Task: estimate the DFT-r2SCAN result for tetragonal Nb5Ge3 (I4/mcm).
Answer: volume of the conventional unit cell 533.1 Å³, number of formula units Z 4 and volume per atom 16.66 Å³